First-principles data

| crystal | space group | case | functional | result |
|---|---|---|---|---|
| Ba₂PtZrO₆ | Fm3̄m, #225 | electrons | r2SCAN with spin–orbit coupling | Seebeck coefficient S at T = 900 K and doping concentration 1e+18 cm⁻³ -727 μV K⁻¹; Seebeck coefficient S at T = 900 K and doping concentration 1e+19 cm⁻³ -528 μV K⁻¹; Seebeck coefficient S at T = 900 K and doping concentration 1e+20 cm⁻³ -330 μV K⁻¹; Seebeck coefficient S at T = 900 K and doping concentration 1e+21 cm⁻³ -136 μV K⁻¹ |
| HfZr3Pt2 | P4mm | - | DFT (r2SCAN) | asymmetry parameter η of the Hf EFG tensor 0.00 |